Formula & Space group & Case & Theory & Mean isomer shift δ with respect to metallic iridium [mm/s] \\
\hline
Ir6InB5 & C2/m, No. 12 & 193Ir Mössbauer parameters & r²SCAN & -0.10 \\